DFT results

| crystal | symmetry | functional | magnetic moment [μB/formula unit] |
|---|---|---|---|
| MnNi6Ga | P4/mmm | r2SCAN+SOC | 6.24 |
| La2GdAu3In3 | Amm2 | r2SCAN meta-GGA | 0.00 |